Computed values

Calculations on SrNiZrS3 (Cmcm) with DFT-r2SCAN yield a n(Ni 3d) per atom summed over filled states of 8.9, an EF-referenced center of mass of the occupied Ni 3d partial DOS of -1.69 eV, a n(Zr 4d) per atom summed over filled states of 2.9, a n(S 3p) per atom summed over filled states of 4.9 and an EF-referenced center of mass of the occupied S 3p partial DOS of -4.66 eV.

Calculations on AlMnBa2S5 (Cmc2_1, No. 36) with r2SCAN+rVV10 yield a n(Ba 5p) per atom summed over filled states of 6.0, a centre of gravity of the occupied Ba 5p states with respect to the top of the valence band of -12.40 eV, a n(Mn 3d) per atom summed over filled states of 5.3, a centre of gravity of the occupied Mn 3d states with respect to the top of the valence band of -3.34 eV, a n(Al 3p) per atom summed over filled states of 1.7 and a n(S 3p) per atom summed over filled states of 5.1.

Calculations on Al3GaAg3 (P6_3/m, No. 176) with DFT-r2SCAN yield a n(Al 3p) per atom summed over filled states of 2.2 and an EF-referenced center of mass of the occupied Al 3p partial DOS of -4.58 eV.

With r2SCAN+rVV10, we obtain for KTl3U2S6 (C2/m) a n(U 5f) per atom summed over filled states of 2.9, a centre of gravity of the occupied U 5f states with respect to the top of the valence band of -1.01 eV, a n(S 3p) per atom summed over filled states of 4.5 and a centre of gravity of the occupied S 3p states with respect to the top of the valence band of -2.94 eV.

With r2SCAN+U, we obtain for LiCe3(PO4)4 (P1) a n(Ce 5d) per atom summed over filled states of 1.3, a centre of gravity of the occupied Ce 5d states with respect to the top of the valence band of -5.14 eV, a n(Ce 4f) per atom summed over filled states of 0.9, a centre of gravity of the occupied Ce 4f states with respect to the top of the valence band of -1.85 eV, a n(P 3p) per atom summed over filled states of 1.0 and a centre of gravity of the occupied P 3p states with respect to the top of the valence band of -6.45 eV.

Calculations on Sn8CuSr4 (Pmm2, No. 25) with DFT-r2SCAN yield a n(Cu 3d) per atom summed over filled states of 9.8, an EF-referenced center of mass of the occupied Cu 3d partial DOS of -3.16 eV, a n(Sn 5s) per atom summed over filled states of 1.6, an EF-referenced center of mass of the occupied Sn 5s partial DOS of -6.97 eV, a n(Sn 5p) per atom summed over filled states of 3.1 and an EF-referenced center of mass of the occupied Sn 5p partial DOS of -2.02 eV.

With r2SCAN+rVV10, we obtain for C10H12Cl2N2 (P2_1/c, No. 14) a n(Cl 3p) per atom summed over filled states of 5.7 and a centre of gravity of the occupied Cl 3p states with respect to the top of the valence band of -1.41 eV.

Calculations on Cu5Pd6Cr (Cmmm, No. 65) with DFT-r2SCAN yield a n(Cr 3d) per atom summed over filled states of 4.8, an EF-referenced center of mass of the occupied Cr 3d partial DOS of -1.91 eV, a n(Pd 4d) per atom summed over filled states of 9.4, an EF-referenced center of mass of the occupied Pd 4d partial DOS of -2.80 eV, a n(Cu 3d) per atom summed over filled states of 9.8 and an EF-referenced center of mass of the occupied Cu 3d partial DOS of -2.12 eV.

Calculations on HfNiCuAl (P-3m1) with DFT-r2SCAN yield a n(Hf 5d) per atom summed over filled states of 3.2, an EF-referenced center of mass of the occupied Hf 5d partial DOS of -2.61 eV, a n(Ni 3d) per atom summed over filled states of 8.8, an EF-referenced center of mass of the occupied Ni 3d partial DOS of -2.33 eV, a n(Cu 3d) per atom summed over filled states of 9.6 and an EF-referenced center of mass of the occupied Cu 3d partial DOS of -3.81 eV.

Calculations on Rh3Zr7 (P6_3mc, No. 186) with DFT-r2SCAN yield a n(Zr 4d) per atom summed over filled states of 3.0, an EF-referenced center of mass of the occupied Zr 4d partial DOS of -1.84 eV, a n(Rh 4d) per atom summed over filled states of 8.3 and an EF-referenced center of mass of the occupied Rh 4d partial DOS of -3.32 eV.

Calculations on TaNbAu4 (Cmmm) with DFT-r2SCAN yield a n(Ta 5d) per atom summed over filled states of 4.0, an EF-referenced center of mass of the occupied Ta 5d partial DOS of -2.54 eV, a n(Nb 4d) per atom summed over filled states of 4.4, an EF-referenced center of mass of the occupied Nb 4d partial DOS of -2.37 eV, a n(Au 5d) per atom summed over filled states of 9.6 and an EF-referenced center of mass of the occupied Au 5d partial DOS of -4.98 eV.

With r2SCAN+U, we obtain for NiCdGe2O6 (C2/c, No. 15) a n(Cd 4d) per atom summed over filled states of 9.9, a centre of gravity of the occupied Cd 4d states with respect to the top of the valence band of -6.45 eV, a n(Ni 3d) per atom summed over filled states of 8.2, a centre of gravity of the occupied Ni 3d states with respect to the top of the valence band of -2.18 eV, a n(Ge 4s) per atom summed over filled states of 0.5 and a centre of gravity of the occupied Ge 4s states with respect to the top of the valence band of -7.79 eV.